First-principles data

1. K6InS4 (space group P63mc, no. 186): r2SCAN+rVV10 bulk resistivity times mean free path along the axis where the product is largest 214 ×10⁻¹⁶ Ω m²
2. Ta2WSeS5 (space group Cm): r2SCAN+rVV10 bulk resistivity times mean free path along the axis where the product is largest 796 ×10⁻¹⁶ Ω m²
3. Nb5Fe6Al (space group Immm, no. 71): r2SCAN bulk resistivity times mean free path along the axis where the product is largest 25.4 ×10⁻¹⁶ Ω m²
4. LaMgAuAl2 (space group Imm2, no. 44): r2SCAN bulk resistivity times mean free path along the axis where the product is largest 17.3 ×10⁻¹⁶ Ω m²
5. Hf2Zr3Zn3 (space group Immm): r2SCAN bulk resistivity times mean free path along the axis where the product is largest 37.3 ×10⁻¹⁶ Ω m²
6. SrMgIr (space group Pnma, no. 62): r2SCAN bulk resistivity times mean free path along the axis where the product is largest 27.8 ×10⁻¹⁶ Ω m²
7. Pt4Cu7 (space group P-1, no. 2): r2SCAN bulk resistivity times mean free path along the axis where the product is largest 14.3 ×10⁻¹⁶ Ω m²
8. Y3Sc5S8 (space group R-3m): r2SCAN bulk resistivity times mean free path along the axis where the product is largest 10.5 ×10⁻¹⁶ Ω m²